First-principles data

At the r2SCAN level, Fe3Pt2Ni5 in P4/mmm (remark: another spin order may be lower) shows a total spin moment of 13.31 μB per formula unit.
According to r2SCAN+U, SrCr2O4 in Pmmn has a total spin moment of 0.00 μB per formula unit.
According to r2SCANh, Bi2Fe4O9 in Pbam has a total spin moment of 0.00 μB per formula unit.
According to r2SCAN, In2SiO5 in P2_1/c has a total spin moment of 0.00 μB per formula unit.
At the vdW-DF-cx level, BaCdTeS in Cmc21 shows a total spin moment of 0.00 μB per formula unit.
At the r2SCAN level, TiWTc in Cmcm shows a total spin moment of 0.00 μB per formula unit.
At the WC level, Fe2Pt3Ni in C2/m (remark: another spin order may be lower) shows a total spin moment of 7.63 μB per formula unit.
According to PBEsol, CdNiSi2O6 in C2/c (remark: other calculations of this phase find no net moment) has a total spin moment of 2.0 μB per formula unit.
At the r2SCAN+rVV10 level, Al13O9 in Pmc2_1 shows a total spin moment of 0.00 μB per formula unit.
At the r2SCAN level, ScTiPt in Pnma shows a total spin moment of 0.00 μB per formula unit.
According to r2SCANh, CuGa5Se8 in P-42m has a total spin moment of 0.00 μB per formula unit.
At the PBEsol level, Y2ScTe4 in C2/m shows a total spin moment of 0.00 μB per formula unit.
At the r2SCAN+rVV10 level, MnFeGe in P-3m1 shows a total spin moment of 1.6 μB per formula unit.
According to r2SCAN+rVV10, MgPdBi in P6_3/mmc has a total spin moment of 0.00 μB per formula unit.
At the HSE06 level, Mg2CoZn2Cd in C2/m (remark: another spin order may be lower) shows a total spin moment of 1.80 μB per formula unit.
At the r2SCAN level, SrAlF5 in C2/c shows a total spin moment of 0.00 μB per formula unit.
According to r2SCAN, Cs2Al[B(OH)4](OH)4 in P-4 has a total spin moment of 0.00 μB per formula unit.
According to r2SCAN+rVV10, CdAl2GeAs4 in I-42m has a total spin moment of 0.00 μB per formula unit.
At the r2SCAN+U level, NaFeMo2O8 in C2/m shows a total spin moment of 0.00 μB per formula unit.
At the LDA level, TiHf2NbO8 in Pmmm (remark: doubtful: the smearing may have much effect on the result) shows a total spin moment of 0.00 μB per formula unit.
At the WC level, TiVO4 in Pc shows a total spin moment of 1.00 μB per formula unit.
At the r2SCAN+rVV10 level, Tb2CoGeO6 in P21/c (remark: 4f moments left out) shows a total spin moment of 0.00 μB per formula unit.
At the r2SCAN+rVV10 level, Cs2CuInCl6 in P-6m2 shows a total spin moment of 0.00 μB per formula unit.
At the PBE level, TaCoAl2 in I4/mmm (remark: not the ground state) shows a total spin moment of 0.47 μB per formula unit.